Formula & Space group & Method & Result \\
\hline
Ba2InO3Cl & P4/nmm, No. 129 & vdW-DF-C09 & volume of the unit cell 268.1 Å³; number of formula units Z 2; volume per atom 19.15 Å³ \\
Zn2ScO2N & Cmcm & HSE06+D3 & volume of the unit cell 279.8 Å³; number of formula units Z 4 \\